Simulation summary

At the r²SCAN+rVV10 shifted to the HSE06 gap level, YCa2NaBr8 (space group P2/m, #10) shows a photon energy hν at the 1 per micron onset of direct absorption of 5.33 eV, a computed absorption onset energy minus bandgap of 0.11 eV, a photon energy hν at the 10 per micron onset of direct absorption of 5.53 eV, an α at 589 nm (direct transitions only) of 0.00 per μm and an ideal solar conversion efficiency of a 0.5 micron thick PV cell without phonon-assisted absorption of 0.0 %. At the r²SCAN shifted to the HSE06 gap level, copper metaborate CuB2O4 shows a photon energy hν at the 1 per micron onset of direct absorption of 3.87 eV, a computed absorption onset energy minus bandgap of 0.12 eV, a photon energy hν at the 10 per micron onset of direct absorption of 4.12 eV, an α at 589 nm (direct transitions only) of 0.00 per μm and an ideal solar conversion efficiency of a 0.5 micron thick PV cell without phonon-assisted absorption of 0.2 %. According to r²SCAN shifted to the HSE06 gap, Ca3TeO6 (space group R3, #146) has a photon energy hν at the 1 per micron onset of direct absorption of 5.69 eV, a computed absorption onset energy minus bandgap of 0.43 eV, a photon energy hν at the 10 per micron onset of direct absorption of 6.02 eV, an α at 589 nm (direct transitions only) of 0.00 per μm and an ideal solar conversion efficiency of a 0.5 micron thick PV cell without phonon-assisted absorption of 0.0 %. According to r²SCAN shifted to the HSE06 gap, CaCN2 (space group R-3m, #166) has a photon energy hν at the 1 per micron onset of direct absorption of 5.64 eV, a computed absorption onset energy minus bandgap of 0.83 eV, a photon energy hν at the 10 per micron onset of direct absorption of 5.85 eV, an α at 589 nm (direct transitions only) of 0.00 per μm and an ideal solar conversion efficiency of a 0.5 micron thick PV cell without phonon-assisted absorption of 0.0 %. According to r²SCAN+U shifted to the HSE06 gap, Li3VP2O8 (space group P-1, #2) has a photon energy hν at the 1 per micron onset of direct absorption of 3.76 eV, a computed absorption onset energy minus bandgap of 0.32 eV, a photon energy hν at the 10 per micron onset of direct absorption of 5.31 eV, an α at 589 nm (direct transitions only) of 0.00 per μm and an ideal solar conversion efficiency of a 0.5 micron thick PV cell without phonon-assisted absorption of 0.3 %. At the r²SCAN+rVV10 shifted to the HSE06 gap level, In2K3I5 (space group C2/m, #12) shows a photon energy hν at the 1 per micron onset of direct absorption of 3.03 eV, a computed absorption onset energy minus bandgap of 0.05 eV, a photon energy hν at the 10 per micron onset of direct absorption of 3.44 eV, an α at 589 nm (direct transitions only) of 0.00 per μm and an ideal solar conversion efficiency of a 0.5 micron thick PV cell without phonon-assisted absorption of 4.0 %. At the r²SCAN shifted to the HSE06 gap level, Cr2BaTl2O8 (space group R-3m, #166) shows a photon energy hν at the 1 per micron onset of direct absorption of 3.59 eV, a computed absorption onset energy minus bandgap of 0.04 eV, a photon energy hν at the 10 per micron onset of direct absorption of 3.69 eV, an α at 589 nm (direct transitions only) of 0.00 per μm and an ideal solar conversion efficiency of a 0.5 micron thick PV cell without phonon-assisted absorption of 0.9 %. According to r²SCAN+rVV10 shifted to the HSE06 gap, C6H3KN2O4 (space group Cc, #9) has a photon energy hν at the 1 per micron onset of direct absorption of 4.05 eV, a computed absorption onset energy minus bandgap of 0.18 eV, a photon energy hν at the 10 per micron onset of direct absorption of 5.16 eV, an α at 589 nm (direct transitions only) of 0.00 per μm and an ideal solar conversion efficiency of a 0.5 micron thick PV cell without phonon-assisted absorption of 0.0 %. According to r²SCAN+U+rVV10 shifted to the HSE06 gap, Mn(NH2SO3)2·4H2O (space group P21/c) has a photon energy hν at the 1 per micron onset of direct absorption of 7.55 eV, a computed absorption onset energy minus bandgap of 1.90 eV, a photon energy hν at the 10 per micron onset of direct absorption of 8.74 eV, an α at 589 nm (direct transitions only) of 0.00 per μm and an ideal solar conversion efficiency of a 0.5 micron thick PV cell without phonon-assisted absorption of 0.0 %. At the r²SCAN+rVV10 shifted to the HSE06 gap level, C13H12BrCl2NO5 (space group P-1) shows a photon energy hν at the 1 per micron onset of direct absorption of 3.87 eV, a computed absorption onset energy minus bandgap of 0.07 eV, a photon energy hν at the 10 per micron onset of direct absorption of 3.90 eV, an α at 589 nm (direct transitions only) of 0.00 per μm and an ideal solar conversion efficiency of a 0.5 micron thick PV cell without phonon-assisted absorption of 0.1 %. According to r²SCAN+rVV10 shifted to the HSE06 gap, Pb3K2Cl8 (space group C2/m, #12) has a photon energy hν at the 1 per micron onset of direct absorption of 4.69 eV, a computed absorption onset energy minus bandgap of 0.34 eV, a photon energy hν at the 10 per micron onset of direct absorption of 5.25 eV, an α at 589 nm (direct transitions only) of 0.00 per μm and an ideal solar conversion efficiency of a 0.5 micron thick PV cell without phonon-assisted absorption of 0.0 %. At the r²SCAN shifted to the HSE06 gap level, Eu2SiO3Cl2 (space group I4/m, #87) shows a photon energy hν at the 1 per micron onset of direct absorption of 3.48 eV, a computed absorption onset energy minus bandgap of 0.44 eV, a photon energy hν at the 10 per micron onset of direct absorption of 3.93 eV, an α at 589 nm (direct transitions only) of 0.00 per μm and an ideal solar conversion efficiency of a 0.5 micron thick PV cell without phonon-assisted absorption of 1.6 %. At the r²SCAN shifted to the HSE06 gap + SOC level, PbTl3Cs3Br8 (space group R-3m, #166) shows a photon energy hν at the 1 per micron onset of direct absorption of 3.81 eV, a computed absorption onset energy minus bandgap of 0.22 eV, a photon energy hν at the 10 per micron onset of direct absorption of 4.00 eV, an α at 589 nm (direct transitions only) of 0.00 per μm and an ideal solar conversion efficiency of a 0.5 micron thick PV cell without phonon-assisted absorption of 0.3 %. According to r²SCAN+rVV10 shifted to the HSE06 gap, SiSeBr (space group P2/m, #10) has a photon energy hν at the 1 per micron onset of direct absorption of 3.23 eV, a computed absorption onset energy minus bandgap of 0.45 eV, a photon energy hν at the 10 per micron onset of direct absorption of 4.05 eV, an α at 589 nm (direct transitions only) of 0.00 per μm and an ideal solar conversion efficiency of a 0.5 micron thick PV cell without phonon-assisted absorption of 3.2 %. According to r²SCAN+U shifted to the HSE06 gap, BaFe2O4 (space group P6322) has a photon energy hν at the 1 per micron onset of direct absorption of 4.81 eV, a computed absorption onset energy minus bandgap of 0.21 eV, a photon energy hν at the 10 per micron onset of direct absorption of 4.81 eV, an α at 589 nm (direct transitions only) of 0.00 per μm and an ideal solar conversion efficiency of a 0.5 micron thick PV cell without phonon-assisted absorption of 0.0 %. According to r²SCAN shifted to the HSE06 gap, RbBe2PH2 (space group Cmcm) has a photon energy hν at the 1 per micron onset of direct absorption of 4.07 eV, a computed absorption onset energy minus bandgap of 0.79 eV, a photon energy hν at the 10 per micron onset of direct absorption of 4.59 eV, an α at 589 nm (direct transitions only) of 0.00 per μm and an ideal solar conversion efficiency of a 0.5 micron thick PV cell without phonon-assisted absorption of 0.1 %. According to r²SCAN shifted to the HSE06 gap, CmPO4 (space group P21/c, #14) has a photon energy hν at the 1 per micron onset of direct absorption of 7.03 eV, a computed absorption onset energy minus bandgap of 0.05 eV, a photon energy hν at the 10 per micron onset of direct absorption of 7.24 eV, an α at 589 nm (direct transitions only) of 0.00 per μm and an ideal solar conversion efficiency of a 0.5 micron thick PV cell without phonon-assisted absorption of 0.0 %. According to r²SCAN shifted to the HSE06 gap, ZrBaO3 (space group Imma, #74) has a photon energy hν at the 1 per micron onset of direct absorption of 4.96 eV, a computed absorption onset energy minus bandgap of 0.26 eV, a photon energy hν at the 10 per micron onset of direct absorption of 5.50 eV, an α at 589 nm (direct transitions only) of 0.00 per μm and an ideal solar conversion efficiency of a 0.5 micron thick PV cell without phonon-assisted absorption of 0.0 %. At the r²SCAN shifted to the HSE06 gap level, Li2GeO3 (space group Cmc21, #36) shows a photon energy hν at the 1 per micron onset of direct absorption of 5.75 eV, a computed absorption onset energy minus bandgap of 0.08 eV, a photon energy hν at the 10 per micron onset of direct absorption of 6.27 eV, an α at 589 nm (direct transitions only) of 0.00 per μm and an ideal solar conversion efficiency of a 0.5 micron thick PV cell without phonon-assisted absorption of 0.0 %. At the r²SCAN+U shifted to the HSE06 gap level, inverse spinel Ga2NiO4 (space group P4122, #91) shows a photon energy hν at the 1 per micron onset of direct absorption of 4.49 eV, a computed absorption onset energy minus bandgap of 0.87 eV, a photon energy hν at the 10 per micron onset of direct absorption of 5.24 eV, an α at 589 nm (direct transitions only) of 0.00 per μm and an ideal solar conversion efficiency of a 0.5 micron thick PV cell without phonon-assisted absorption of 0.0 %. According to r²SCAN+U shifted to the HSE06 gap, MnYO3 (space group P21/c, #14) has a photon energy hν at the 1 per micron onset of direct absorption of 3.20 eV, a computed absorption onset energy minus bandgap of 0.06 eV, a photon energy hν at the 10 per micron onset of direct absorption of 3.41 eV, an α at 589 nm (direct transitions only) of 0.00 per μm and an ideal solar conversion efficiency of a 0.5 micron thick PV cell without phonon-assisted absorption of 2.7 %. According to r²SCAN+rVV10 shifted to the HSE06 gap, C24H16Cl4I2N4O4Ru2 (space group P-1) has a photon energy hν at the 1 per micron onset of direct absorption of 3.21 eV, a computed absorption onset energy minus bandgap of 0.04 eV, a photon energy hν at the 10 per micron onset of direct absorption of 3.35 eV, an α at 589 nm (direct transitions only) of 0.00 per μm and an ideal solar conversion efficiency of a 0.5 micron thick PV cell without phonon-assisted absorption of 2.6 %. According to r²SCAN+U shifted to the HSE06 gap, gillespite-type CrSrSi4O10 has a photon energy hν at the 1 per micron onset of direct absorption of 4.92 eV, a computed absorption onset energy minus bandgap of 0.59 eV, a photon energy hν at the 10 per micron onset of direct absorption of 5.86 eV, an α at 589 nm (direct transitions only) of 0.00 per μm and an ideal solar conversion efficiency of a 0.5 micron thick PV cell without phonon-assisted absorption of 0.0 %. At the r²SCAN+rVV10 shifted to the HSE06 gap level, AgRbTeCl6 (space group P312, #149) shows a photon energy hν at the 1 per micron onset of direct absorption of 3.80 eV, a computed absorption onset energy minus bandgap of 0.09 eV, a photon energy hν at the 10 per micron onset of direct absorption of 4.00 eV, an α at 589 nm (direct transitions only) of 0.00 per μm and an ideal solar conversion efficiency of a 0.5 micron thick PV cell without phonon-assisted absorption of 0.3 %.